First-principles data

We ran rev-vdW-DF2 on AuCuRb₂Te₂ (space group C2/m) and found that its wavenumber of the lowest-lying optical phonon at the Brillouin zone centre (negative if imaginary) is 14.89 1/cm.
When Al₄AsS₃ (space group I4/mmm) (+3.6% strain along [001], no Poisson relaxation) is calculated with r2SCAN, the wavenumber of the lowest-lying optical phonon at the Brillouin zone centre (negative if imaginary) is -128.4 1/cm.
When In₄SSe₃ (space group R3m) (at 1 GPa) is calculated with HSE06+D3(BJ), the wavenumber of the lowest-lying optical phonon at the Brillouin zone centre (negative if imaginary) is 26.62 1/cm.
When Ag₃Al₅ (space group Cmm2) is calculated with PET-MAD-S 1.6 (machine-learned potential), the wavenumber of the lowest-lying optical phonon at the Brillouin zone centre (negative if imaginary) is 68.32 1/cm.
We ran PET-OMat-S (machine-learned potential) on Ca₄IrLa₄Ru (space group I4/mmm) (-1% biaxial strain parallel to (001)) and found that its wavenumber of the lowest-lying optical phonon at the Brillouin zone centre (negative if imaginary) is -35.85 1/cm.
When Co₂Ni₃W₂ (space group Cmmm) is calculated with SevenNet-0 (machine-learned potential), the wavenumber of the lowest-lying optical phonon at the Brillouin zone centre (negative if imaginary) is -60.01 1/cm.
We ran r2SCAN+D3(BJ) on phenanthrene (C₁₄H₁₀) (at 4 GPa) and found that its wavenumber of the lowest-lying optical phonon at the Brillouin zone centre (negative if imaginary) is 42.00 1/cm.
We ran PET-OMat-S (machine-learned potential) on AsNiY (space group P6₃/mmc) and found that its wavenumber of the lowest-lying optical phonon at the Brillouin zone centre (negative if imaginary) is 77.50 1/cm.
We ran PBEsol on C₂MgMnO₆ (space group R3̄) (-1.5% biaxial strain parallel to (101̄0), zero out-of-plane strain) and found that its wavenumber of the lowest-lying optical phonon at the Brillouin zone centre (negative if imaginary) is 169.3 1/cm.
When CNb (space group P6̄m2) is calculated with PET-OMat-S (machine-learned potential), the wavenumber of the lowest-lying optical phonon at the Brillouin zone centre (negative if imaginary) is 398.4 1/cm.
When rock-salt CHf (space group Fm3̄m) (+3% biaxial strain parallel to (111), zero out-of-plane strain) is calculated with HISS+SOC, the wavenumber of the lowest-lying optical phonon at the Brillouin zone centre (negative if imaginary) is 340.7 1/cm.
We ran r2SCAN on Ge₃Nb₄Sn (space group Pm) and found that its wavenumber of the lowest-lying optical phonon at the Brillouin zone centre (negative if imaginary) is -90.26 1/cm.
When chalcopyrite As₂CdSn (-0.5% biaxial strain parallel to (100)) is calculated with PBEsol, the wavenumber of the lowest-lying optical phonon at the Brillouin zone centre (negative if imaginary) is 39.06 1/cm.
We ran SevenNet-l3i5 (machine-learned potential) on Mg2ThS4 (space group Cmmm) and found that its wavenumber of the lowest-lying optical phonon at the Brillouin zone centre (negative if imaginary) is 61.42 1/cm.
We ran r2SCAN on K2ZnGeCl6 (space group R3) and found that its wavenumber of the lowest-lying optical phonon at the Brillouin zone centre (negative if imaginary) is 32.45 1/cm.
When Au₂Br₃Cl (space group Pm) (at 4 GPa) is calculated with r2SCAN+D3(BJ), the wavenumber of the lowest-lying optical phonon at the Brillouin zone centre (negative if imaginary) is 43.56 1/cm.
When Al₂MoRu₃ (space group P4/mmm) is calculated with HSE12s, the wavenumber of the lowest-lying optical phonon at the Brillouin zone centre (negative if imaginary) is 123.2 1/cm.
We ran MACE-MPA-0 (machine-learned potential) on PdAgCuS4 (space group Imma) and found that its wavenumber of the lowest-lying optical phonon at the Brillouin zone centre (negative if imaginary) is 31.84 1/cm.
When CdSc2ZrO (space group P4/mmm) is calculated with r2SCAN, the wavenumber of the lowest-lying optical phonon at the Brillouin zone centre (negative if imaginary) is 130.0 1/cm, the ab-plane electron-phonon resistivity at 300 K is 31.48 μΩ-cm, the phonon-limited resistivity along the c axis at 300 K is 26.42 μΩ-cm, the λep is 0.315 and the mean free path of electrons at 300 K is 6.191 nm.
When CNTi₃W (space group Imm2) is calculated with MACE-MPA-0 (machine-learned potential), the wavenumber of the lowest-lying optical phonon at the Brillouin zone centre (negative if imaginary) is 101.9 1/cm.
We ran PBEsol on AcLuNa₂Se₄ (space group P2/m) and found that its wavenumber of the lowest-lying optical phonon at the Brillouin zone centre (negative if imaginary) is 47.09 1/cm.
We ran PET-MAD-S 1.6 (machine-learned potential) on C₂Mg₂TaTi₃ (space group P3m1) and found that its wavenumber of the lowest-lying optical phonon at the Brillouin zone centre (negative if imaginary) is 52.17 1/cm.
We ran PBEsol on LaYPd2Ga2 (space group P-3m1) and found that its wavenumber of the lowest-lying optical phonon at the Brillouin zone centre (negative if imaginary) is 77.37 1/cm.
We ran r2SCAN on PSbSiZn (space group Cc) and found that its wavenumber of the lowest-lying optical phonon at the Brillouin zone centre (negative if imaginary) is 77.15 1/cm.
We ran LDA on CuMgPd₂ (space group Fm3̄m) and found that its wavenumber of the lowest-lying optical phonon at the Brillouin zone centre (negative if imaginary) is 152.5 1/cm.
We ran r2SCAN+D3(BJ) on MoTe₆V₂ (space group C2/m) (-2.25% strain along [010], no Poisson relaxation) and found that its wavenumber of the lowest-lying optical phonon at the Brillouin zone centre (negative if imaginary) is 56.71 1/cm.
When Hg4CdS5 (space group R3m) is calculated with PET-MAD-S 1.6 (machine-learned potential), the wavenumber of the lowest-lying optical phonon at the Brillouin zone centre (negative if imaginary) is 16.61 1/cm, the orientation-averaged phonon thermal conductivity at 300 K is 0.754 W/(m K), the lattice thermal conductivity κ⊥ (normal to c) at 300 K is 0.808 W/(m K), the lattice thermal conductivity κL along c at 300 K is 0.645 W/(m K) and the orientation-averaged phonon thermal conductivity at 300 K for isotopically pure material is 0.757 W/(m K).
When CSi₃Sn₂ (space group Imm2) (+1.5% biaxial strain parallel to (100), zero out-of-plane strain) is calculated with r2SCAN, the wavenumber of the lowest-lying optical phonon at the Brillouin zone centre (negative if imaginary) is 67.03 1/cm.
When InO (space group I4/mmm) is calculated with PBEsol, the wavenumber of the lowest-lying optical phonon at the Brillouin zone centre (negative if imaginary) is 131.2 1/cm, the orientation-averaged phonon thermal conductivity at 300 K is 22.39 W/(m K), the lattice thermal conductivity κ⊥ (normal to c) at 300 K is 24.18 W/(m K), the lattice thermal conductivity κL along c at 300 K is 18.81 W/(m K) and the orientation-averaged phonon thermal conductivity at 300 K for isotopically pure material is 22.42 W/(m K).
We ran SG4 on Mg5ZnTe6 (space group P-31m) (-2% uniaxial strain along [0001]) and found that its wavenumber of the lowest-lying optical phonon at the Brillouin zone centre (negative if imaginary) is 46.17 1/cm.
When BiF₆O₂P (space group P1̄) (fixed SbPO₂F₆ cell) is calculated with r2SCAN+D3(BJ), the wavenumber of the lowest-lying optical phonon at the Brillouin zone centre (negative if imaginary) is 31.87 1/cm.
When GaN₆Sc₄Y (space group Pmmm) is calculated with PET-OMAD-S+D3(BJ) (machine-learned potential), the wavenumber of the lowest-lying optical phonon at the Brillouin zone centre (negative if imaginary) is 28.04 1/cm.